1. Pt2GeO6 (C2/m): r2SCAN+rVV10 ⟨dNN⟩ (Pt site, 6-fold coordination) 2.017 Å